Computed values

ScGaSiO5 in C2/m | r2SCAN | volume of the conventional unit cell (32 atoms) 416.6 Å³
CsNp2F8 (cesium neptunium fluoride) in No. 12 | r2SCAN+U | volume of the conventional unit cell (Z = 2) 365.9 Å³
intermetallic CuBi3 in No. 166 | r2SCAN+rVV10 | volume of the conventional unit cell (hexagonal axes, Z = 3) 324.1 Å³
InGaAl4P4As2 in C2 | GFN1-xTB (tight binding) | volume of the conventional unit cell (Z = 2) 538.8 Å³ | volume per atom 22.45 Å³